Computed values

SrCaNI (P-3m1), -1% biaxial strain in the (0001) plane by DFT (PBEsol) -> lowest optical-branch frequency at the BZ center (negative for an imaginary mode) 49.00 cm⁻¹, average ε∞ 5.844, n∞ (orientational average) 2.417, optical birefringence (extraordinary minus ordinary) 0.012
CaVSi4O10 (P4/ncc) by r²SCAN+U -> mean net atomic charge of Ca from Bader analysis 1.66 e, mean net atomic charge of V from Bader analysis 1.54 e, mean net atomic charge of Si from Bader analysis 3.35 e, mean net atomic charge of O from Bader analysis -1.66 e
SrMg2H6 (P-31m) by DFT-LDA -> elastic modulus C33 56.86 GPa, elastic modulus C44 26.18 GPa, Poisson's ratio (Hill) 0.274, longitudinal acoustic velocity (polycrystalline average) 5.702 km/s, isotropic aggregate VS 3.180 km/s, Debye temperature from elastic wave velocities 456.2 K
Bi6ZnO7(PO4)2 (C2), nitrogen-on-oxygen substitution, crystallographic site 4c, frac. coords. [0.18, 0.69, 0.85] by r²SCAN with HSE06 band edges -> unpaired-spin count for q = +1 0.00, unpaired-spin count for q = 0 1, unpaired-spin count for q = -1 0.00
C4H6N4 (C2/c) by r²SCAN+rVV10 -> Pugh's ductility index (B/G) 3.38, speed of sound (longitudinal) 3.89 km/s, shear-wave speed cs 1.79 km/s, average speed of sound 2.02 km/s, Debye characteristic temperature 296 K, minimum lattice thermal conductivity 1.0 W m-1 K-1
ScHf2As3 (C2/m) by DFT (r2SCAN) -> reflectance dip wavelength 580 nm, reflectance at the local minimum of the reflection spectrum 36 %
CrTeSe (P3m1) by r²SCAN with spin–orbit coupling -> spin-only saturation magnetization μ₀M_s 0.42 T
antifluorite Na2Te (110) covered by cubic CsCl (110) by r²SCAN+rVV10 with HSE06 band edges -> VBO (CsCl − Na2Te) -2.72 eV, CBO (CsCl − Na2Te) 1.14 eV
Pd4CuInP (P4/mmm) by DFT (r2SCAN) -> Drude plasma frequency 5.35 eV, √⟨v_F²⟩ 7.82 ×10⁵ m/s, resistivity–mean free path product (ρλ) 14.9 ×10⁻¹⁶ Ω m², lowest free-carrier plasma energy 5.16 eV, highest plasma frequency ωp in any direction 5.72 eV, product of bulk resistivity and mean free path (ρ0λ) along the optimal axis 13.5 ×10⁻¹⁶ Ω m²
Pd4PtBi (C2/m) by DFT (r2SCAN) -> per-atom electron population of the occupied Pd(4d) states 9.3, palladium 4d band centre (filled states only, Fermi level at zero) -2.62 eV, per-atom electron population of the occupied Pt(5d) states 9.1, platinum 5d band centre (filled states only, Fermi level at zero) -2.72 eV, per-atom electron population of the occupied Bi(6s) states 1.7, bismuth 6s band centre (filled states only, Fermi level at zero) -11.41 eV
CaYSn2 (Pmc2_1) by DFT (r2SCAN) -> G 33.9 GPa, modulus of elasticity in tension 84.5 GPa, Poisson's ratio 0.25, theoretical density 5.31 g/cm3, hydrostatic bulk modulus 55.3 GPa, universal anisotropic index 0.27
BaNi2(AsO4)2 (R-3) by r²SCAN+U -> magnetic moment 0.00 μB per atom